DFT results

DFT-r2SCAN run on K4O5S2V2 (C2/m, No. 12) finished: energy above hull = 10 meV/atom, cohesive energy = 4.68 eV/atom, density = 2.48 g/cm³
DFT-r2SCAN run on HNaO7P2Zn (P-1, No. 2) finished: energy above hull = 0.0 meV/atom, cohesive energy = 4.78 eV/atom, density = 3.39 g/cm³
r2SCAN+rVV10 run on C12H13BrO2 (C2, No. 5) finished: energy above hull = 172 meV/atom, cohesive energy = 4.83 eV/atom, density = 1.68 g/cm³
DFT-r2SCAN run on GdNaO12P4 (P21/c, No. 14) finished: energy above hull = 0.0 meV/atom, cohesive energy = 5.57 eV/atom, density = 3.58 g/cm³
r2SCAN+rVV10 run on Rb4Y3PuTe8 (R-3m) finished: energy above hull = 0.0 meV/atom, cohesive energy = 4.11 eV/atom, density = 5.22 g/cm³, formation energy with spin-orbit coupling = -1.595 eV/atom
DFT-r2SCAN run on Cu2SSe2Zr (C2/m, No. 12) finished: energy above hull = 9 meV/atom, cohesive energy = 4.51 eV/atom, density = 5.43 g/cm³
DFT-r2SCAN run on Gd2O6Se (I-42m, No. 121) finished: energy above hull = 71 meV/atom, cohesive energy = 5.51 eV/atom, density = 6.44 g/cm³
r2SCAN+rVV10 run on ClF4Ir (P21, No. 4) finished: energy above hull = 34 meV/atom, cohesive energy = 3.49 eV/atom, density = 5.06 g/cm³, formation energy with spin-orbit coupling = -1.441 eV/atom, cohesive energy with spin-orbit coupling = 3.39 eV/atom
DFT-r2SCAN run on C2LiO6Tl (R-3, No. 148) finished: energy above hull = 0.0 meV/atom, cohesive energy = 5.07 eV/atom, density = 5.31 g/cm³, formation energy with spin-orbit coupling = -1.461 eV/atom
r2SCAN+rVV10 run on LiSbOS (Pca21) finished: energy above hull = 38 meV/atom, cohesive energy = 3.85 eV/atom, density = 3.96 g/cm³, formation energy with spin-orbit coupling = -1.254 eV/atom
r2SCAN+rVV10 run on NaAg2Br2Cl (Cmc21) finished: energy above hull = 116 meV/atom, cohesive energy = 2.85 eV/atom, density = 4.07 g/cm³
DFT-r2SCAN run on F8Pu2Tl (C2/m, No. 12) finished: energy above hull = 0.0 meV/atom, cohesive energy = 5.11 eV/atom, density = 8.12 g/cm³, formation energy with spin-orbit coupling = -3.677 eV/atom
DFT-r2SCAN run on Cu2F8NaRb (I-4, No. 82) finished: energy above hull = 79 meV/atom, cohesive energy = 3.49 eV/atom, density = 3.96 g/cm³
DFT-r2SCAN run on Pu2C3-type C3Ce2 (remark: One compound that might be among its lowest competing phases, Ce4C7 (structure by analogy, space group P2_1/c, with 44 atoms in its primitive cell), went uncalculated, so the energy above the hull may be too low) finished: energy above hull = 0.0 meV/atom
r2SCAN+rVV10 run on GeSe6Si2 (C2/c, No. 15) finished: energy above hull = 54 meV/atom, cohesive energy = 3.70 eV/atom, density = 4.28 g/cm³
r2SCAN+rVV10 run on O6Se2Zr (P-3m1, No. 164) finished: energy above hull = 42 meV/atom, cohesive energy = 4.94 eV/atom, density = 4.09 g/cm³ [measured: O6Se2Zr (phase not stated): density 4.3 g/cm³]
r2SCAN+U run on BaMn8O16 (P2/c, No. 13) finished: energy above hull = 0.0 meV/atom, density = 4.93 g/cm³ [measured: BaMn8O16 (hollandite): density 4.95 g/cm³]
DFT-r2SCAN run on AcHSe (P63/mmc, No. 194) finished: energy above hull = 0.0 meV/atom, cohesive energy = 4.56 eV/atom, density = 7.68 g/cm³, formation energy with spin-orbit coupling = -1.758 eV/atom
r2SCAN+rVV10 run on RbCaAcCl6 (P-31c) finished: energy above hull = 100 meV/atom, cohesive energy = 4.33 eV/atom, density = 3.01 g/cm³, formation energy with spin-orbit coupling = -2.685 eV/atom
r2SCAN+U run on Br4Cl2Cs2Np (C2/m, No. 12) finished: energy above hull = 7 meV/atom, density = 4.48 g/cm³
DFT-r2SCAN run on H2O13Ti6 (C2/m, No. 12) finished: energy above hull = 36 meV/atom, cohesive energy = 6.28 eV/atom, density = 3.25 g/cm³
r2SCAN+U run on Cs2Fe2K4O5 (C2/m, No. 12) finished: energy above hull = 0.0 meV/atom, density = 3.70 g/cm³
r2SCAN+rVV10 run on Ba2HgS5 (Pnma, No. 62) finished: energy above hull = 0.0 meV/atom, cohesive energy = 3.95 eV/atom, density = 4.82 g/cm³, formation energy with spin-orbit coupling = -1.382 eV/atom
DFT-r2SCAN run on BaSr4Au2O8 (I4/mmm) finished: energy above hull = 0.0 meV/atom, cohesive energy = 4.78 eV/atom, density = 7.16 g/cm³, formation energy with spin-orbit coupling = -2.205 eV/atom
r2SCAN+rVV10 run on OPb (Cmcm, No. 63) finished: energy above hull = 53 meV/atom, cohesive energy = 4.19 eV/atom, density = 9.70 g/cm³, formation energy with spin-orbit coupling = -1.095 eV/atom [measured: OPb (phase not stated): cohesive energy 662 kJ/mol (heats of formation), density 9.53 g/cm³ (specific gravity; yellow lead oxide, sold as litharge), formation enthalpy -217.86 kJ/mol (298 K)]
r2SCAN+rVV10 run on C22H38N2O6S2 (P-1, No. 2) finished: energy above hull = 108 meV/atom, cohesive energy = 4.47 eV/atom, density = 1.37 g/cm³
r2SCAN+U run on O6PuU2 (Immm, No. 71) finished: energy above hull = 6 meV/atom, density = 11.14 g/cm³
r2SCAN+rVV10 run on Cl2PdSe6 (P21/c, No. 14) finished: energy above hull = 7 meV/atom, cohesive energy = 2.86 eV/atom, density = 4.64 g/cm³
DFT-r2SCAN run on CaP (P-62m, No. 189) finished: energy above hull = 0.0 meV/atom, cohesive energy = 4.02 eV/atom, density = 2.45 g/cm³
DFT-r2SCAN run on IrLi5O4 (C2/m, No. 12) finished: energy above hull = 28 meV/atom, cohesive energy = 4.36 eV/atom, density = 4.85 g/cm³, formation energy with spin-orbit coupling = -1.726 eV/atom
r2SCAN+U run on Rb2KUBr8 (P2/m) finished: energy above hull = 99 meV/atom, density = 3.37 g/cm³
r2SCAN+rVV10 run on AgAuBr6Rb (P1, No. 1) finished: energy above hull = 82 meV/atom, cohesive energy = 2.45 eV/atom, density = 4.83 g/cm³, formation energy with spin-orbit coupling = -0.591 eV/atom